Computed values

Within r2SCAN, CrIr5 [P4/mmm] is found to have an a of 2.700 Å and a lattice parameter c of 11.33 Å.